[r2SCAN+rVV10] KTlReBr6 (space group P-31c): average Bader volume of K = 22.4 Å³, average Bader volume of Tl = 33.7 Å³, average Bader volume of Re = 15.1 Å³, average Bader volume of Br = 38.7 Å³
[r²SCAN] triclinic PdLi2NaCl6 (space group P1): average Bader volume of Na = 9.1 Å³, average Bader volume of Li = 3.7 Å³, average Bader volume of Pd = 14.2 Å³, average Bader volume of Cl = 30.0 Å³
[r²SCAN] CuCrHfS4 (space group Imma): average Bader volume of Cu = 13.9 Å³, average Bader volume of Cr = 9.9 Å³, average Bader volume of Hf = 12.0 Å³, average Bader volume of S = 23.7 Å³
[r2SCAN+rVV10] trigonal Ca3As2 (space group P-3m1): average Bader volume of Ca = 15.5 Å³, average Bader volume of As = 46.6 Å³
[r²SCAN] MnCo4Zn (space group C2/m): average Bader volume of Mn = 11.2 Å³, average Bader volume of Co = 11.8 Å³, average Bader volume of Zn = 11.9 Å³
[r2SCAN+U+rVV10] triclinic Au2CuF8 (space group P-1): average Bader volume of Cu = 9.2 Å³, average Bader volume of Au = 16.2 Å³, average Bader volume of F = 12.9 Å³
[r²SCAN] tetragonal Al2Pt9Nb (space group P4/mmm): average Bader volume of Nb = 11.3 Å³, average Bader volume of Pt = 17.6 Å³, average Bader volume of Al = 5.5 Å³
[r²SCAN] Th2Pd (space group I4/mcm): average Bader volume of Th = 28.4 Å³, average Bader volume of Pd = 23.0 Å³
[r²SCAN] chalcopyrite MgSiP2: average Bader volume of Mg = 6.8 Å³, average Bader volume of Si = 8.8 Å³, average Bader volume of P = 33.9 Å³
[r²SCAN] Ta4Mo3Cr (space group P4/mmm): average Bader volume of Ta = 15.7 Å³, average Bader volume of Mo = 17.6 Å³, average Bader volume of Cr = 13.9 Å³
[r2SCAN+U+rVV10] rhombohedral CoMg3Cl8 (space group R-3m): average Bader volume of Mg = 5.4 Å³, average Bader volume of Co = 10.6 Å³, average Bader volume of Cl = 29.3 Å³
[r2SCAN+rVV10] triclinic C10H12Cl4MnN2 (space group P-1): average Bader volume of N = 13.3 Å³, average Bader volume of H = 5.4 Å³, average Bader volume of Mn = 13.7 Å³, average Bader volume of C = 10.9 Å³, average Bader volume of Cl = 34.4 Å³